DFT results

formula; functional; remark; result
β-In0.25Ga1.75O3/β-Al0.25Ga1.75O3 on β-In0.25Ga1.75O3(010); a dielectric-dependent hybrid + SOC; -; "CBO (β-Al0.25Ga1.75O3 − β-In0.25Ga1.75O3) 0.403 eV; computed band gap of β-In0.25Ga1.75O3 4.75 eV; computed band gap of β-Al0.25Ga1.75O3 5.05 eV"
junction between In0.5Ga0.5As0.8125P0.1875 and InxAl1−xP (x = 0.9375), strained to InP (001); HSE06 + SOC; -; "CBO (In0.9375Al0.0625P − In0.5Ga0.5As0.8125P0.1875) 0.282 eV; VBO (In0.5Ga0.5As0.8125P0.1875 − In0.9375Al0.0625P) 0.412 eV; computed band gap of In0.5Ga0.5As0.8125P0.1875 0.789 eV; computed band gap of In0.9375Al0.0625P 1.483 eV"
junction between β-(AlxGa1−x)2O3 (x = 0.25) and β-AlxIn1−xGaO3 (x = 0.75), strained to β-Al0.75In0.25GaO3 (−201); a dielectric-dependent hybrid + SOC; -; "CBO (β-Al0.75In0.25GaO3 − β-Al0.5Ga1.5O3) 0.197 eV; computed band gap of β-Al0.5Ga1.5O3 5.390 eV; computed band gap of β-Al0.75In0.25GaO3 5.516 eV"
Al0.5Ga0.5Sb/InAs0.875Sb0.125 on Al0.3125Ga0.6875Sb(001); HSE06 + SOC; -; "CBO (InAs0.875Sb0.125 − Al0.5Ga0.5Sb) -1.275 eV; VBO (Al0.5Ga0.5Sb − InAs0.875Sb0.125) 0.220 eV; computed band gap of Al0.5Ga0.5Sb 1.188 eV; computed band gap of InAs0.875Sb0.125 0.133 eV"
Si0.9375Sn0.0625/Si0.75Ge0.25 on Si0.75Ge0.25(110); HSE06 + SOC; -; "CBO (Si0.75Ge0.25 − Si0.9375Sn0.0625) 0.111 eV; VBO (Si0.9375Sn0.0625 − Si0.75Ge0.25) -0.00760 eV; computed band gap of Si0.9375Sn0.0625 0.932 eV; computed band gap of Si0.75Ge0.25 1.04 eV"
junction between InAs and In0.625Ga0.375As0.375Sb0.625, strained to InAs0.8125Sb0.1875 (001); HSE06 + SOC; -; "CBO (In0.625Ga0.375As0.375Sb0.625 − InAs) 0.385 eV; VBO (InAs − In0.625Ga0.375As0.375Sb0.625) -0.374 eV; computed band gap of InAs 0.169 eV; computed band gap of In0.625Ga0.375As0.375Sb0.625 0.180 eV"
ZnO/Mg0.3125Cd0.125Zn0.5625O on ZnO(0001); HSE06 + SOC; -; "CBO (Mg0.3125Cd0.125Zn0.5625O − ZnO) 0.0973 eV; computed band gap of ZnO 2.47 eV; computed band gap of Mg0.3125Cd0.125Zn0.5625O 2.69 eV"
junction between β-(InxGa1−x)2O3 (x = 0.25) and β-Al0.25In0.5Ga1.25O3, strained to β-Al0.25In0.5Ga1.25O3 (010); a dielectric-dependent hybrid + SOC; -; "CBO (β-Al0.25In0.5Ga1.25O3 − β-In0.5Ga1.5O3) 0.193 eV; computed band gap of β-In0.5Ga1.5O3 4.416 eV; computed band gap of β-Al0.25In0.5Ga1.25O3 4.544 eV"
junction between Ba0.5Pb0.5Zr0.5Ge0.5O3 and LaxY1−xInO3 (x = 0.5), strained to La0.5Y0.5InO3 (001); a dielectric-dependent hybrid + SOC; this method failed a lab check: barrier for electrons; CBO (La0.5Y0.5InO3 − Ba0.5Pb0.5Zr0.5Ge0.5O3) 0.081 eV
junction between In0.75Ga0.25As0.1875P0.8125 and InxGa1−xAs (x = 0.875), strained to InP (001); HSE06 + SOC; -; "CBO (In0.875Ga0.125As − In0.75Ga0.25As0.1875P0.8125) -0.428 eV; VBO (In0.75Ga0.25As0.1875P0.8125 − In0.875Ga0.125As) -0.395 eV; computed band gap of In0.75Ga0.25As0.1875P0.8125 1.193 eV; computed band gap of In0.875Ga0.125As 0.369 eV"
junction between ZnO and MgxZn1−xO (x = 0.25), strained to Al0.375Ga0.625N (10−10); HSE06 + SOC; -; "CBO (Mg0.25Zn0.75O − ZnO) 0.309 eV; computed band gap of ZnO 2.49 eV; computed band gap of Mg0.25Zn0.75O 3.05 eV"
In0.25Al0.75As/InP on InP(001); HSE06 + SOC; -; "CBO (InP − In0.25Al0.75As) -0.509 eV; VBO (In0.25Al0.75As − InP) 0.140 eV; computed band gap of In0.25Al0.75As 1.753 eV; computed band gap of InP 1.384 eV"